{"formula": "ThReSi3", "sg": "I4mm", "xc": "r2SCAN+rVV10", "ΔE_f [eV per atom]": -0.5}
{"formula": "Sr2CaNBi", "sg": "P4/mmm", "xc": "LDA", "atomic volume [A^3/atom]": 25}